Q: What does r2SCAN give for La3Si2O8Cl [C2/c]?
A: The mean net atomic charge of La from Bader analysis is 2.25 e, the mean net atomic charge of Si from Bader analysis is 3.29 e, the mean net atomic charge of O from Bader analysis is -1.57 e and the mean net atomic charge of Cl from Bader analysis is -0.75 e.

Task: estimate the r2SCAN result for Ba3Zn8In3 [Immm].
Answer: mean net atomic charge of Ba from Bader analysis 1.16 e, mean net atomic charge of Zn from Bader analysis -0.34 e and mean net atomic charge of In from Bader analysis -0.27 e

Q: What does r2SCAN give for PdAuSn4 [P21/c]?
A: The mean net atomic charge of Pd from Bader analysis is -0.76 e, the mean net atomic charge of Au from Bader analysis is -0.90 e and the mean net atomic charge of Sn from Bader analysis is 0.41 e.

Q: What does r2SCAN give for Ca4AgZn3 [R-3m]?
A: The mean net atomic charge of Ca from Bader analysis is 1.30 e, the mean net atomic charge of Ag from Bader analysis is -1.40 e and the mean net atomic charge of Zn from Bader analysis is -1.27 e.